{"formula": "SnSbTe", "sg": "P-3m1", "xc": "r2SCAN", "LSPR quality factor −ε′/ε″ (λ = 300 nm)": 1.20, "R(300 nm) [%]": 67, "luminous transmittance in daylight (10 nm film) [%]": 15, "reflectance contrast between polarisations at 300 nm [points]": 5}